First-principles data

| compound | symmetry | system | theory | remark | result |
|---|---|---|---|---|---|
| ordered BeSn0.5Si0.5As2 | I-4 | - | HSE06 + spin-orbit coupling | - | undoped conductivity σ along lattice vector a divided by scattering time τ at 600 K 2.5e-05 ×10¹⁸ per Ω m s; undoped conductivity σ along lattice vector a divided by scattering time τ at 900 K 0.0027 ×10¹⁸ per Ω m s; c-axis electrical conductivity per relaxation time σ/τ of the undoped material at 600 K 1.4e-05 ×10¹⁸ per Ω m s; c-axis electrical conductivity per relaxation time σ/τ of the undoped material at 900 K 0.0015 ×10¹⁸ per Ω m s |
| zircon-type NdVO4 | - | - | DFT (LDA) | - | NAC-corrected ω_max at Γ 961 cm-1 |
| AuCrF6 | R-3 | - | r2SCAN+U | - | C11 76.3 GPa; C12 15.0 GPa; C13 41.9 GPa; C33 90.3 GPa; C44 50.8 GPa; C14 -23.7 GPa |
| ordered NaBa0.5Sr0.5As | P-4m2 | - | DFT (r2SCAN) | without LO-TO splitting | top zone-centre optical mode 178 cm-1 |
| Cs3K2AgSb2 | R-3m | -4.5% biaxial strain in the (0001) plane | DFT (r2SCAN) | - | strain energy 23.45 meV atom⁻¹; half-trace of the in-plane stress tensor (compression negative) -2.178 GPa |
| C21H14BrNO | P-1 | - | r2SCAN+rVV10 shifted to the HSE06 gap | - | calculated absorption onset energy minus bandgap 0.03 eV; direct absorption onset at α = 10 μm⁻¹ 2.41 eV; direct optical absorption coefficient α at λ = 589 nm 0.00 per μm; ideal PCE at 0.5 μm absorber thickness (direct transitions only) 13.2 % |
| C32H28F6N8O4Zn | P-1 | - | r2SCAN+rVV10 | - | C11 16.7 GPa; C12 11.5 GPa; C13 11.5 GPa; C22 24.1 GPa; C23 14.4 GPa; C33 33.1 GPa |
| VRu2Rh | P4/mmm | - | DFT (r2SCAN) | - | nearest-neighbour Ru–Ru distance 2.66 Å; minimum vanadium–rhodium bond distance d_min 2.66 Å |
| LaAu4InAl2 | R-3m | - | DFT (r2SCAN) | - | reflectance (λ = 450 nm) 67 %; reflectance (λ = 550 nm) 62 %; reflectance (λ = 633 nm) 58 %; reflectance (λ = 650 nm) 57 % |
| Ca2RuH6(111) slab | Fm-3m | 4.1 Å film | DFT (PBEsol) | - | surface energy γ 0.6 J/m^2 |
| Fe2NiB3 | R32 | on the lattice of Fe2RuB3 | PET-OMat-S (machine-learned potential) | - | elastic modulus C44 147.4 GPa; Poisson's ratio (Hill) 0.358; polycrystalline longitudinal sound velocity 6.272 km/s; polycrystalline shear wave velocity 2.949 km/s; θD from elastic constants 477.8 K |
| Sc2Mg | P-3m1 | - | DFT (r2SCAN) | - | volume per atom 24 Å3/atom |
| CoMg4 | Pm-3m | - | mBEEF | - | volume per atom 22 Å3/atom |
| wurtzstannite Cu2ZnSnS4 | - | H at an interstitial site (H_i), in the growth that favours it most | r2SCAN with HSE06 band edges | - | ΔEf(q = +1) with the Fermi energy at the VBM 0.96 eV; ΔEf(q = 0) with the Fermi energy at the VBM 2.13 eV; ΔEf(q = -1) with the Fermi energy at the VBM 2.93 eV |
| Sr3La2N4 | C2/m | - | DFT (r2SCAN) | - | strontium 4d density of states at the Fermi energy per eV per strontium atom 0.029; lanthanum 5d density of states at the Fermi energy per eV per lanthanum atom 0.022; lanthanum 4f density of states at the Fermi energy per eV per lanthanum atom 0.007; nitrogen 2p density of states at the Fermi energy per eV per nitrogen atom 0.15 |
| Sc2S3 | P-1 | Cl at the S position (ClS), site 2i at 0.35 0.22 0.38, in the growth that favours it most | r2SCAN with HSE06 band edges | - | defect formation energy with EF halfway between the VBM and CBM -0.26 eV |
| NiPdZnIn | F-43m | - | DFT (r2SCAN) | - | C11 151 GPa; C12 144 GPa; C44 58.4 GPa |
| beta-Si3N4 | - | complex of Ge at the Si position and Ge at the Si position (GeSi–GeSi) | DFT (r2SCAN) | Ge_Si–Ge_Si(-4) has rearranged away from the named sites; Ge_Si–Ge_Si(-4) may not be converged; some electrons of Ge_Si–Ge_Si(-4) may be the host's own | Eb for Ge_Si^{-2} + Ge_Si^{-2} -> (Ge_Si-Ge_Si)^{-4} (energy cost of separating the pair) -1.48 eV |
| Cd3Hg2Te5 | R3m | - | DFT (PBEsol) | - | lowest zone-centre optic mode frequency (negative when imaginary) 18.38 cm-1; Tr(κL)/3 at 300 K 2.071 W m-1 K-1; lattice thermal conductivity perpendicular to the c axis at 300 K 2.329 W m-1 K-1; isotopically pure lattice thermal conductivity κ_pure at 300 K, averaged over x, y and z 2.089 W m-1 K-1 |
| In5GaP3As3 | Cm | neutral In vacancy (site 5 of 5), 36-atom cell, from the pure elements | DFT (PBEsol) | doubtful | formation enthalpy 3.5 eV |
| AcSF | P4/nmm | N on S's site | hybrid DFT (HSE06) | further charges may be stable | triple donor level (+2/+3) above Ev 0.16 eV; triple donor level (+2/+3) below Ec 2.75 eV; double donor level (+1/+2) above Ev 1.45 eV; double donor level (+1/+2) below Ec 1.46 eV; transition level (-1/+1) above Ev 1.60 eV; transition level (-1/+1) below Ec 1.32 eV |
| RbIF6 | R-3 | - | DFT (r2SCAN) | - | ΔE_hull 9 meV atom⁻¹; cohesive energy Ec 2.94 eV/atom; density ρ 4.02 g/cm³; formation energy per atom including spin-orbit coupling -2.017 eV/atom |
| Ba2AgPuO6 | C2/m | - | DFT (r2SCAN) | - | ΔE_hull 0.0 meV atom⁻¹; cohesive energy Ec 5.23 eV/atom; density ρ 7.50 g/cm³; formation energy per atom including spin-orbit coupling -2.566 eV/atom |
| Ba2InGaO5 | Ima2 | Cd at the Ga position (CdGa), 1 in 4 | DFT (PBEsol) | doubtful: the moment doesn't fit the electron count, so bands are partly filled on this k-mesh | total spin magnetic moment of the cell 0.778 Bohr magnetons; maximum local spin moment 0.135 Bohr magnetons |